First-principles data

At the HSE06+D3 level, AuAlTe2 [I-42d] shows a computed least direct gap of 1.40 eV, a density of 6.97 g/cm³ and an energy above competing phases of 25 meV/atom. According to HSE, C2H6N4S [#2] has a computed least direct gap of 5.64 eV and a computed band gap with spin-orbit coupling of 5.60 eV.